* trigonal In2GaN3 (#156): GGA-PBE unit cell volume 87.93 Å³, number of formula units Z 1